When Cs$_4$NpPu$_3$Se$_8$ (No. 166) is calculated with r²SCAN+rVV10, the cohesive energy is 4.36 eV per atom and the ρ is 6.56 g/cm3.